Calculated properties

Within r²SCAN, ZrPd12Bi3 in P4/mmm is found to have a DOS at EF with SOC of 0.65 per eV per atom. AgIn₂Sn in P3̄m1 was studied in r²SCAN, where its DOS at EF with SOC equals 0.43 per eV per atom. Within r2SCAN+rVV10, La₈P₃Te₄S in R3̄m is found to have a DOS at EF with SOC of 0.39 per eV per atom. Within r²SCAN, HfZn₂Al₅ in C2/m is found to have a DOS at EF with SOC of 0.32 per eV per atom and an E_coh with spin-orbit coupling of 3.52 eV atom⁻¹.